Computed values

Within HSE06 hybrid DFT, cubic ScZrRhCu in No. 216 is found to have a unit cell volume of 276.3 Å³ and a number of atoms in the cell of 16.

Within r2SCAN meta-GGA, Ba4PoTe3 in Pm-3m is found to have a unit cell volume of 357.6 Å³ and a number of formula units Z of 1.

orthorhombic NiPdAu in No. 63 was studied in r2SCAN meta-GGA, where its unit cell volume equals 175.4 Å³ and its number of atoms in the cell equals 12.

Within DFT (PBEsol), orthorhombic ordered ZnS₀.₂₅Se₀.₅Te₀.₂₅ in No. 21 is found to have a unit cell volume of 1096 Å³ and a number of atoms in the cell of 48.

Within r2SCAN meta-GGA, full-Heusler LiIrGa₂ is found to have a unit cell volume (Z = 4) of 219.3 Å³.

Within PET-OMat-S (machine-learned potential), rhombohedral Sc₃GaN₄ in No. 166 is found to have a unit cell volume (hexagonal axes) of 266.4 Å³ and a number of formula units Z of 3.

Within DFT (PBEsol), B5Al3P5As3 in P3m1 is found to have a unit cell volume (16 atoms) of 245.5 Å³ and a volume per atom of 15.34 Å³.

NiAs-type TiSe in P63/mmc was studied in DFT (PBEsol), where its unit cell volume (4 atoms) equals 65.91 Å³ and its volume per atom equals 16.48 Å³.

orthorhombic ordered Cs₀.₂₅Rb₀.₅Na₀.₂₅F in No. 44 was studied in PET-MAD-S 1.6 (machine-learned potential), where its unit cell volume equals 344.5 Å³ and its number of atoms in the cell equals 16.

orthorhombic ordered Ba₀.₇₅Sr₀.₂₅Sn₀.₇₅Si₀.₂₅ in No. 44 was studied in DFT (PBEsol), where its unit cell volume equals 560.3 Å³ and its number of atoms in the cell equals 16.

Within HSEsol, orthorhombic NbRh in No. 51 is found to have a unit cell volume of 181.2 Å³ and a number of atoms in the cell of 12.

orthorhombic Cu₂Si in No. 71 was studied in r2SCAN meta-GGA, where its unit cell volume equals 71.58 Å³ and its number of formula units Z equals 2.